Simulation summary

compound & space group & theory & result \\
\hline
In$_3$AlSb$_2$As$_2$ & R3m & PET-MAD-S 1.6 (machine-learned potential) & volume of the unit cell (hexagonal axes) 721.5 Å³; number of formula units Z 3 \\
TiZr$_3$O$_8$ & P$\bar{4}$m2 & DFT-PBEsol & volume of the unit cell 129.1 Å³; number of atoms in the cell 12 \\